First-principles data

[DFT-PBE] zinc-blende SiGe (space group F4̄3m), (001) in-plane biaxial strain of -0.8%: theoretical band gap = 0.5 eV [expt.: Si0.5Ge0.5 (alloy, amorphous): optical gap = 1.45 eV (film, hydrogenated a-Si,Ge:H, about 50 at.% Ge, glow discharge, Tauc plot)]
[DFT-r2SCAN] Ir₂ZnAl (space group Fm3̄m), (1 1 0) face: surface energy = 2.3 J/m2